With PBE, we obtain for NaHP2O6 in #2 a volume of the unit cell (20 atoms) of 303.8 Å³.
Calculations on BiCa in #194 with r2SCAN+rVV10 yield a volume of the unit cell of 136.8 Å³ and a number of atoms in the cell of 4.
With HISS, we obtain for In4Bi5AgAu6 in #69 a volume of the unit cell of 1485 Å³ and a number of atoms in the cell of 64.
Calculations on Ga-III in #139 with PET-MAD-S 1.6 (machine-learned potential) yield a volume of the unit cell (2 atoms) of 35.65 Å³ and a volume per atom of 17.82 Å³.
Calculations on Ni3IrY2 in #166 with HSE06 yield a volume of the unit cell (hexagonal axes) of 283.5 Å³, a number of formula units Z of 3 and a volume per atom of 15.75 Å³.
With r²SCAN, we obtain for ScCo2Sr2N3 in #36 a volume of the unit cell of 2645 Å³ and a number of atoms in the cell of 160.
With LDA, we obtain for FeSi-type OsSi in #198 a volume of the unit cell (Z = 4) of 105.7 Å³ and a volume per atom of 13.22 Å³.
Calculations on WVGeSi3 in #38 with PBEsol yield a volume of the unit cell of 160.9 Å³ and a number of formula units Z of 2.
With PBE, we obtain for SnHfSi2O8 in #1 a volume of the unit cell (Z = 1) of 239.8 Å³.
Calculations on Y3Si6N11 in #100 with PBE yield a volume of the unit cell of 485.8 Å³ and a number of atoms in the cell of 40.
Calculations on CrKBr3 in #9 with r2SCAN+rVV10 yield a volume of the unit cell (Z = 8) of 1140 Å³.
Calculations on CoHfSi3 in #65 with r²SCAN yield a volume of the unit cell (20 atoms) of 292.0 Å³.
Calculations on Ga5Sb3As2 in #5 with LDA yield a volume of the unit cell of 507.4 Å³ and a number of formula units Z of 2.
With r2SCAN+rVV10, we obtain for Au in Im-3m a volume of the unit cell (2 atoms) of 34.93 Å³.
Calculations on PbV2 in #139 with HSE06 yield a volume of the unit cell (6 atoms) of 97.52 Å³.
Calculations on Ti2ZrN3 in #164 with PBEsol yield a volume of the unit cell (Z = 1) of 60.75 Å³.
Calculations on In2Sb2TeS5 in #8 with LDA yield a volume of the unit cell (20 atoms) of 481.1 Å³ and a volume per atom of 24.06 Å³.
With PBEsol, we obtain for BeCd4S4Se in #160 a volume of the unit cell (hexagonal axes, 30 atoms) of 695.6 Å³.
Calculations on ZrHfCN in #123 with PET-OMat-S (machine-learned potential) yield a volume of the unit cell (Z = 1) of 49.37 Å³.
Calculations on Ge2Cd2S3Te in #8 with PBEsol yield a volume of the unit cell (16 atoms) of 345.8 Å³ and a volume per atom of 21.62 Å³.
With r2SCAN+rVV10, we obtain for CdAs2 in #98 a volume of the unit cell of 298.8 Å³ and a number of formula units Z of 4.
Calculations on Zn2OS in I-42d with BEEF-vdW yield a volume of the unit cell (Z = 4) of 257.5 Å³.
With r²SCAN, we obtain for GaPtTi in #194 a volume of the unit cell (Z = 2) of 91.74 Å³ and a volume per atom of 15.29 Å³.
Calculations on Cu2InGaO4 in P-3m1 with PBE yield a volume of the unit cell (8 atoms) of 102.9 Å³.